First-principles data

GGA-PBEsol gives BaScGeH [P-6m2] a unit cell volume of 87.41 Å³ and a number of formula units Z of 1.
r²SCAN predicts that Co$_5$Pd [P$\bar{3}$m1, trigonal] has a volume of the conventional unit cell of 69.80 Å³, a number of formula units Z of 1 and a volume per atom of 11.63 Å³.
WC predicts that BN (boron nitride) [F$\bar{4}$3m, cubic] has a cell volume V of 46.88 Å³, a number of formula units Z of 4 and a volume per atom of 5.860 Å³.
DFT-LDA gives NiCo2Al2 [P3m1] a cell volume V of 61.21 Å³ and a number of formula units Z of 1.
GGA-PBEsol gives AlNaSe$_4$Si [I$\bar{4}$, tetragonal] a volume of the conventional unit cell of 375.4 Å³ and a number of formula units Z of 2.
r²SCAN+U predicts that CeCs$_2$F$_6$Li [Fm$\bar{3}$m, cubic] has a unit cell volume of 714.8 Å³ and a number of formula units Z of 4.
r²SCAN predicts that MgMn$_4$O$_8$ [Cm, monoclinic] has a conventional cell volume (Z = 2) of 264.4 Å³.
r²SCAN predicts that MgPbSSe [R3m, rhombohedral] has a unit cell volume (hexagonal axes, 48 atoms) of 1123 Å³ and a volume per atom of 23.40 Å³.